Calculated properties

Ag2ZnO4 in Fd-3m, #227 by SevenNet-l3i5 (machine-learned potential) -> volume of the unit cell (56 atoms) 730.6 Å³
Ba9Hg2Se9 in I4/mmm, #139 by r²SCAN+rVV10 -> cell volume V 1397 Å³, number of atoms in the cell 40, volume per atom 34.93 Å³